AgCuRb2C4 [I4/mmm, tetragonal]
functional: r2SCAN meta-GGA
unit cell volume: 413.1 Å³
number of atoms in the cell: 16
volume per atom: 25.82 Å³